{"compound": "La3Al2VO9", "space_group": "C2/m, monoclinic", "method": "r2SCAN + SOC", "MAE/V [MJ/m³]": 0.0010}
{"compound": "Hf2Co2Ni", "space_group": "Immm", "method": "r2SCAN + SOC", "MAE/V [MJ/m³]": 0.39, "magnetic anisotropy ΔE [meV per magnetic atom]": 0.089}
{"compound": "FeCo", "space_group": "P21/m", "method": "r2SCAN + SOC", "MAE/V [MJ/m³]": 0.10, "magnetic anisotropy ΔE [meV per magnetic atom]": 0.0071, "anisotropy field B_a [T]": 0.10, "hardness parameter κ": 0.15, "theoretical (BH)_max [kJ/m³]": 192, "spin magnetization [T]": 2.41, "experimental value": "Fe0.5Co0.5 (alloy): magnetic anisotropy constant = -0.0068 MJ/m³ (293 K, K1; composition in %); FeCo (phase not stated): saturation magnetisation = 2.45 T (293 K, Permendur, nominal 50% Co 50% Fe)"}
{"compound": "TlCr(SO4)2", "space_group": "C2/m, monoclinic", "method": "r2SCAN + SOC", "MAE/V [MJ/m³]": 0.018, "magnetic anisotropy ΔE [meV per magnetic atom]": 0.020}
{"compound": "V5Ga", "space_group": "Cmmm, orthorhombic", "method": "r2SCAN + SOC", "MAE/V [MJ/m³]": 0.037}
{"compound": "CrSeBr", "space_group": "P3m1, trigonal", "method": "r2SCAN + SOC", "MAE/V [MJ/m³]": -0.30, "magnetic anisotropy ΔE [meV per magnetic atom]": -0.13, "spin magnetization [T]": 0.50}
{"compound": "PbMnVCl6", "space_group": "P-31c", "method": "r2SCAN + SOC", "MAE/V [MJ/m³]": -0.19, "magnetic anisotropy ΔE [meV per magnetic atom]": -0.13}
{"compound": "WCr22C6", "space_group": "Fm-3m, cubic", "method": "r2SCAN + SOC", "MAE/V [MJ/m³]": 1.05, "magnetic anisotropy ΔE [meV per magnetic atom]": 0.092}
{"compound": "ordered Hf1.5Zr0.5Co", "space_group": "Fmm2, orthorhombic", "method": "r2SCAN + SOC", "MAE/V [MJ/m³]": 0.23, "magnetic anisotropy ΔE [meV per magnetic atom]": 0.078}
{"compound": "1T-VSeS", "space_group": "P3m1, trigonal", "method": "r2SCAN + SOC", "MAE/V [MJ/m³]": -0.99, "magnetic anisotropy ΔE [meV per magnetic atom]": -0.35, "spin magnetization [T]": 0.21}
{"compound": "ZnMnSnO4", "space_group": "P4122, tetragonal", "method": "r2SCAN + SOC", "MAE/V [MJ/m³]": -0.010, "magnetic anisotropy ΔE [meV per magnetic atom]": -0.0054}
{"compound": "Ba3Fe2WO9", "space_group": "P-3m1, trigonal", "method": "r2SCAN + SOC", "MAE/V [MJ/m³]": 0.062, "magnetic anisotropy ΔE [meV per magnetic atom]": 0.038}
{"compound": "NaBa2Ni3O6", "space_group": "C2/m", "method": "r2SCAN + SOC", "MAE/V [MJ/m³]": 0.089, "magnetic anisotropy ΔE [meV per magnetic atom]": 0.092, "spin magnetization [T]": 0.07}
{"compound": "Ti2MnCo3", "space_group": "Cmmm, orthorhombic", "method": "r2SCAN + SOC", "MAE/V [MJ/m³]": 0.33, "magnetic anisotropy ΔE [meV per magnetic atom]": 0.039, "anisotropy field B_a [T]": 0.92, "hardness parameter κ": 0.71, "theoretical (BH)_max [kJ/m³]": 161, "spin magnetization [T]": 0.90}
{"compound": "YFeCuSi2", "space_group": "I-4m2", "method": "r2SCAN + SOC", "MAE/V [MJ/m³]": 0.056, "magnetic anisotropy ΔE [meV per magnetic atom]": 0.027}
{"compound": "Ta2Co2Rh", "space_group": "P4/mbm, tetragonal", "method": "r2SCAN + SOC", "MAE/V [MJ/m³]": -2.89, "magnetic anisotropy ΔE [meV per magnetic atom]": -0.63}
{"compound": "RbCrIO6", "space_group": "C2, monoclinic", "method": "r2SCAN + SOC", "MAE/V [MJ/m³]": 0.033, "magnetic anisotropy ΔE [meV per magnetic atom]": 0.029}
{"compound": "Na4FeI6F", "space_group": "F-43m, cubic", "method": "r2SCAN + SOC", "MAE/V [MJ/m³]": -0.11, "magnetic anisotropy ΔE [meV per magnetic atom]": -0.33}
{"compound": "Sr2CaF7", "space_group": "C2/m, monoclinic", "method": "r2SCAN + SOC", "MAE/V [MJ/m³]": 0.034, "magnetic anisotropy ΔE [meV per magnetic atom]": 0.030, "spin magnetization [T]": 0.08}
{"compound": "Ti2CrCoRh2Al2", "space_group": "P-4m2, tetragonal", "method": "r2SCAN + SOC", "MAE/V [MJ/m³]": -0.32, "magnetic anisotropy ΔE [meV per magnetic atom]": -0.11, "spin magnetization [T]": 0.11}
{"compound": "Sr2MnPt3As4", "space_group": "P-4m2", "method": "r2SCAN + SOC", "MAE/V [MJ/m³]": 0.12, "spin magnetization [T]": 0.25}
{"compound": "MnRh3Ga4", "space_group": "P4/mmm, tetragonal", "method": "r2SCAN + SOC", "MAE/V [MJ/m³]": 0.91, "magnetic anisotropy ΔE [meV per magnetic atom]": 0.62, "anisotropy field B_a [T]": 7.8, "hardness parameter κ": 3.64, "theoretical (BH)_max [kJ/m³]": 17, "spin magnetization [T]": 0.29}
{"compound": "CrTi4Se8", "space_group": "R-3m, rhombohedral", "method": "r2SCAN + SOC", "MAE/V [MJ/m³]": -0.21, "magnetic anisotropy ΔE [meV per magnetic atom]": -0.075, "spin magnetization [T]": 0.23}
{"compound": "Ni2Cu3", "space_group": "R-3m", "method": "r2SCAN + SOC", "MAE/V [MJ/m³]": -0.84, "magnetic anisotropy ΔE [meV per magnetic atom]": -0.14}